Simulation summary

- cesium copper chloride CsCuCl3 in P-1, No. 2: r2SCAN+rVV10 unit cell volume 1142 Å³, number of atoms in the cell 30
- ZrTi2TaSi8 in Pmm2: LDA unit cell volume (12 atoms) 172.6 Å³
- lithium zinc hydride LiZnH2 in P4/mmm, No. 123: MACE-MPA-0 (machine-learned potential) unit cell volume 38.06 Å³, number of formula units Z 1
- Ag2MgSiO4 in C2/m: PBEsol unit cell volume (Z = 2) 178.1 Å³, volume per atom 11.13 Å³
- Zr2Sn in I4/mcm: PET-MAD-S 1.6 (machine-learned potential) unit cell volume (12 atoms) 275.6 Å³, volume per atom 22.97 Å³
- Zn4MgTe3Se2 in P1, No. 1: MACE-MPA-0 (machine-learned potential) unit cell volume 280.0 Å³, number of formula units Z 1
- Y-Ti-Ni compound YTi2Ni9 in R-3m, No. 166: SevenNet-l3i5 (machine-learned potential) unit cell volume (hexagonal axes) 463.5 Å³, number of formula units Z 3
- Ti-Ir-Ni compound Ti6IrNi in Pm-3, No. 200: SevenNet-l3i5 (machine-learned potential) unit cell volume (8 atoms) 124.1 Å³